Calculated properties

hexagonal KAlPH (space group P63mc) | DFT-r2SCAN | average electron effective mass: 0.44 mₑ
Sr2LaRh9 (space group R-3m) | DFT-r2SCAN | electric field gradient V_zz at Sr: 0.18 ×10²¹ V/m² | η of the EFG at Sr: 0.00 | magnitude of e²qQ/h at the Sr site: 1.34 MHz | maximum strontium nuclear quadrupole resonance (NQR) frequency: 0.224 MHz | electric field gradient V_zz at La: 9.67 ×10²¹ V/m² | η of the EFG at La: 0.00
Ag2AuCu (space group P4/mmm) | DFT-PBEsol | B_0: 143 GPa
delafossite CuAlO2 (space group R-3m), Bi(Cu) defect, site fraction 1/13 | r²SCAN+D3(BJ) | total spin magnetic moment of the cell: 2 μ_B | largest local magnetic moment (spin contribution): 0.177 μ_B
rhombohedral Ta2Cr2C3 (10-17) surface (space group R-3m), nonmagnetic calculation | DFT-PBEsol | γ_surf: 1.97 J m-2
orthorhombic InNbO4 (space group Pnc2) | DFT-r2SCAN | frequency of the lowest Γ-point optical mode (negative values denote imaginary frequencies): 128.1 1/cm | average electronic part of the relative permittivity: 4.822 | polarization-averaged long-wavelength refractive index: 2.196
monoclinic AgCo(SO4)2 (space group C2/m) | DFT-HSE06 | largest sphere-integrated Co moment magnitude: 2.66 μ_B | largest sphere-integrated Ag moment magnitude: 0.52 μ_B
tetragonal Fe2CoPt3 (space group P4/mmm), Pd(Pt) defect (site 3 of 4), with 8.33% palladium | DFT-PBEsol | cell length a: 2.675 Å | c lattice constant: 22.22 Å | average distance from the dopant site to its 12 nearest neighbors: 2.651 Å | ΔV_atom/V_atom: 0.103 %
Si2Te5 (space group C2/m) | DFT-PBEsol (remark: doubtful: it relaxed to a cell whose proportions differ from the given one's by over 8%) | N(E) within ~0.2 eV of E_F: 0.247 states/eV per atom
tetragonal W2Co (space group I4/mcm) | DFT-r2SCAN | D(E_F): 0.78 per eV per atom
tetragonal MgRh3In2 (space group P4/mmm) | DFT-r2SCAN | plasma frequency: 4.61 eV | √⟨v_F²⟩: 7.30 ×10⁵ m/s | ρλ: 19.8 ×10⁻¹⁶ Ω m² | lowest plasma frequency ω_p: 4.09 eV | Drude plasma energy (maximum over directions): 4.84 eV | ρ × λ (best axis): 18.3 ×10⁻¹⁶ Ω m²
SiCl3 (space group R-3), at 2 GPa | HSE06+D3 | cell length a: 5.989 Å | c lattice constant: 19.98 Å | ρ_calc: 2.158 g/cm³ | mean nearest-neighbour distance: 2.020 Å | minimum first-shell distance around Si: 2.020 Å | longest Si–neighbour distance in the first coordination sphere: 2.020 Å
monoclinic Mn6Fe2Co (space group P21/m) | DFT-r2SCAN | average energy of a set of vacancies: 1.62 eV
monoclinic BaAg2SiTe3S (space group Cm) | HSE06 + SOC | σ/τ (undoped, best-conducting axis, 600 K): 1.3e-05 ×10¹⁸ per Ω m s | σ/τ (undoped, best-conducting axis, 900 K): 0.0016 ×10¹⁸ per Ω m s | second-largest eigenvalue of the σ/τ tensor at zero doping and 600 K: 1.2e-05 ×10¹⁸ per Ω m s | second-largest eigenvalue of the σ/τ tensor at zero doping and 900 K: 0.0015 ×10¹⁸ per Ω m s | smallest eigenvalue of the σ/τ tensor at zero doping and 600 K: 9.2e-06 ×10¹⁸ per Ω m s | smallest eigenvalue of the σ/τ tensor at zero doping and 900 K: 0.0010 ×10¹⁸ per Ω m s
hexagonal GdPdSb (space group P63mc) | DFT-r2SCAN | per-atom electron population of the occupied Sb(5s) states: 1.5 | occupied Sb 5s band center relative to the Fermi level: -10.28 eV | per-atom electron population of the occupied Sb(5p) states: 3.7 | occupied Sb 5p band center relative to the Fermi level: -3.42 eV
trigonal CsTlRe2O8 (space group P-3m1) | r²SCAN+rVV10 | basal-plane hole effective mass: 2.4 mₑ
tetragonal Ta2Cu (space group I4/mmm) | HSE12s | frequency of the lowest Γ-point optical mode (negative values denote imaginary frequencies): 98.64 1/cm
cubic Ni5Al4Si4 (space group P-43m) | DFT-r2SCAN | B_0: 167 GPa
CsNiIrF6 (space group Imma) | r²SCAN+U | unsigned on-site spin magnetic moment (Ni, w/ SOC): 1.73 μ_B
hexagonal Nb4GaC2S (space group P-6m2) | DFT-r2SCAN | worst-axis ρ_0λ: 64.7 ×10⁻¹⁶ Ω m²
4H-SiC (space group P63mc), O(i)–B(Si) | DFT-r2SCAN (remark: B_Si–O_i can rearrange into a lower defect) | binding energy of the complex (B(Si) (q = -1) + O(i) (q = +1) → (B(Si)–O(i)) (q = 0), energy cost of separating the pair): 1.82 eV | binding energy of the complex (B(Si) (q = -1) + O(i) (q = 0) → (B(Si)–O(i)) (q = -1), energy cost of separating the pair): 1.13 eV
Bi(0001) on Mg-terminated KMgF3(001) | r²SCAN+rVV10 (remark: this method failed a lab check: a work of adhesion's change between two substrates) | work of separation W_sep: 0.230 J m-2 | work of adhesion (capped at twice the metal surface energy): 0.235 J m-2 | Young's contact angle: 104 °
MnCo (space group Imma) | DFT-r2SCAN | E_f: -0.10 eV/atom
cubic CuGa5O8 (space group F-43m), 300 K | DFT-r2SCAN | median phonon mean free path for heat conduction: 14 nm | median group velocity of heat-carrying phonons: 2.9 km s⁻¹ | median relaxation time τ of the heat carriers: 4.9 ps
tetragonal Sr2Pt4InSb3 (space group P-4m2) | DFT-r2SCAN | mean atoms-in-molecules (AIM) charge on Sr: 1.45 e | mean atoms-in-molecules (AIM) charge on Pt: -1.10 e | mean atoms-in-molecules (AIM) charge on In: 0.58 e | mean atoms-in-molecules (AIM) charge on Sb: 0.31 e
single-layer MoSe2/Al(100) | r²SCAN+rVV10 | energy per unit area to separate the interface into unrelaxed slabs: 0.427 J m-2 | interface distance d: 3.11 Å | contact work function: 4.39 eV | vacuum level (VL) shift due to the added sheet: 0.113 eV
triclinic Ga2NbO5 (space group P1) | DFT-r2SCAN | net magnetic moment μ: 0.00 μ_B/atom
Ca4PbO5 (space group I4/m) | DFT-PBEsol | frequency of the lowest Γ-point optical mode (negative values denote imaginary frequencies): 92.86 1/cm | average electronic part of the relative permittivity: 5.122 | polarization-averaged long-wavelength refractive index: 2.263 | double refraction (n_e − n_o): 0.270
rhombohedral Y6PoO12 (space group R-3) | DFT-r2SCAN | E_hull: 0.0 meV per atom | E_coh: 6.50 eV/atom | ρ_calc: 5.86 g/cm³ | DFT+SOC formation energy: -3.255 eV/atom
MgHgCd2S4 (space group I-42m), Cd on Mg's site | r²SCAN+rVV10 with HSE06 band edges | (2+/0) defect level above the top of the valence band: 0.06 eV | (2+/0) defect level below the bottom of the conduction band: 2.16 eV
P63/mmc Ti2AlN(10-10) on F-43m GaSb(110) | r²SCAN+rVV10 with HSE06 band edges (remark: this method failed a lab check: a barrier's change between two metals on one substrate) | electron barrier height: 0.508 eV | hole barrier height: 0.106 eV
monoclinic TaNb4W (space group C2/m) | PET-MAD-S 1.6 (machine-learned potential) | cell volume per atom: 17.8 Å3/atom